La5Si3 (P63/mcm) by DFT-r2SCAN → energy above hull 31 meV/atom, cohesive energy 4.85 eV/atom, states at Fermi level 0.69 per eV per atom, unenhanced Sommerfeld coefficient 12.96 mJ/(mol K²), density 5.36 g/cm³; vs experiment: La5Si3 (I4/mcm): density = 5.828 g/cm³ (X-ray)
Ta4WC5 (R-3m) by DFT-r2SCAN → energy above hull 94 meV/atom, cohesive energy 8.28 eV/atom, states at Fermi level 0.35 per eV per atom, unenhanced Sommerfeld coefficient 8.3 mJ/(mol K²), density 14.67 g/cm³, formation energy with spin-orbit coupling -0.477 eV/atom
Pd₂CuZn₉ (P-1, no. 2) by DFT-r2SCAN → energy above hull 76 meV/atom, cohesive energy 2.32 eV/atom, states at Fermi level 0.26 per eV per atom, unenhanced Sommerfeld coefficient 7.4 mJ/(mol K²), density 8.65 g/cm³
K₂Ce₂InS₆ (C2/m, no. 12) by r2SCAN+rVV10 → energy above hull 72 meV/atom, cohesive energy 4.58 eV/atom, states at Fermi level 0.94 per eV per atom, unenhanced Sommerfeld coefficient 24.3 mJ/(mol K²), density 3.56 g/cm³
MnIr₂Al₈ (Immm, no. 71) by DFT-r2SCAN → energy above hull 29 meV/atom, cohesive energy 4.78 eV/atom, states at Fermi level 0.15 per eV per atom, unenhanced Sommerfeld coefficient 3.8 mJ/(mol K²), density 6.66 g/cm³, formation energy with spin-orbit coupling -0.575 eV/atom
Ti₂FeNiIr₂Al₂ (P-4m2, no. 115) by DFT-r2SCAN → energy above hull 0.0 meV/atom, cohesive energy 5.84 eV/atom, states at Fermi level 0.41 per eV per atom, unenhanced Sommerfeld coefficient 7.76 mJ/(mol K²), density 10.03 g/cm³, formation energy with spin-orbit coupling -0.820 eV/atom
Ta3Mo8 (C2/m) by DFT-r2SCAN → energy above hull 6 meV/atom, cohesive energy 6.41 eV/atom, states at Fermi level 0.47 per eV per atom, unenhanced Sommerfeld coefficient 12.1 mJ/(mol K²), density 12.22 g/cm³, formation energy with spin-orbit coupling -0.149 eV/atom
Au₆AlSn (C2/m, no. 12) by DFT-r2SCAN → energy above hull 59 meV/atom, cohesive energy 3.53 eV/atom, states at Fermi level 0.26 per eV per atom, unenhanced Sommerfeld coefficient 4.96 mJ/(mol K²), density 14.8 g/cm³, formation energy with spin-orbit coupling -0.107 eV/atom
Ba₃Ag₄In₄ (C2/m, no. 12) by DFT-r2SCAN → energy above hull 55 meV/atom, cohesive energy 2.86 eV/atom, states at Fermi level 0.60 per eV per atom, unenhanced Sommerfeld coefficient 15.6 mJ/(mol K²), density 6.49 g/cm³
Y₂CoRuAl (Imm2, no. 44) by DFT-r2SCAN → energy above hull 37 meV/atom, cohesive energy 4.97 eV/atom, states at Fermi level 0.51 per eV per atom, unenhanced Sommerfeld coefficient 6.00 mJ/(mol K²), density 6.21 g/cm³
SrY2MnN4 (Cmcm) by DFT-r2SCAN → energy above hull 65 meV/atom, cohesive energy 5.39 eV/atom, states at Fermi level 0.11 per eV per atom, unenhanced Sommerfeld coefficient 2.08 mJ/(mol K²), density 5.29 g/cm³
Ca₄Rh₈P₇ (P2₁/m, no. 11) by DFT-r2SCAN → energy above hull 0.0 meV/atom, cohesive energy 5.09 eV/atom, states at Fermi level 0.44 per eV per atom, unenhanced Sommerfeld coefficient 19.6 mJ/(mol K²), density 6.26 g/cm³
beta-pyrochlore RbOs₂O₆ by DFT-r2SCAN → energy above hull 0.0 meV/atom, cohesive energy 5.12 eV/atom, states at Fermi level 0.25 per eV per atom, unenhanced Sommerfeld coefficient 5.40 mJ/(mol K²), density 7.22 g/cm³, formation energy with spin-orbit coupling -1.347 eV/atom; vs experiment: Sommerfeld coefficient = 39.96 mJ/(mol K²) (β-pyrochlore, approximate)
Y₂Mn₂Zn₁₅ (R-3m, no. 166) by DFT-r2SCAN → energy above hull 12 meV/atom, cohesive energy 2.20 eV/atom, states at Fermi level 0.34 per eV per atom, unenhanced Sommerfeld coefficient 15.2 mJ/(mol K²), density 7.11 g/cm³
Ti2AuAl3 (R-3m) by DFT-r2SCAN → energy above hull 18 meV/atom, cohesive energy 4.42 eV/atom, states at Fermi level 0.67 per eV per atom, unenhanced Sommerfeld coefficient 9.48 mJ/(mol K²), density 6.42 g/cm³, formation energy with spin-orbit coupling -0.513 eV/atom
Tb₂Os₃Si₅ (P4/mnc, no. 128) by DFT-r2SCAN (remark: 4f levels left out) → energy above hull 0.0 meV/atom, states at Fermi level 0.26 per eV per atom, unenhanced Sommerfeld coefficient 6.1 mJ/(mol K²), density 10.51 g/cm³, formation energy with spin-orbit coupling -0.784 eV/atom